DFT results

## BaAg4As2 [No. 166]
DFT (r2SCAN) results
cell volume per atom: 22.2 Å^3/atom

## ordered CsRb0.5Li0.5S [No. 11]
DFT (r2SCAN) results
cell volume per atom: 33.8 Å^3/atom

## ordered W0.5Mo0.5O3 [No. 7]
DFT (r2SCAN) results
cell volume per atom: 13.2 Å^3/atom

## TiWN [P3m1]
DFT (LDA) results
cell volume per atom: 11.7 Å^3/atom

## MoTe3SeI [No. 2]
rev-vdW-DF2 results
cell volume per atom: 31.9 Å^3/atom

## K2ThF6 [No. 189]
DFT (r2SCAN) results
cell volume per atom: 15.8 Å^3/atom

## AlB2N2P [No. 156]
PET-OMat-S (machine-learned potential) results
cell volume per atom: 9.6 Å^3/atom

## Na5PS4Br2 [No. 38]
DFT (PBEsol) results
cell volume per atom: 24.9 Å^3/atom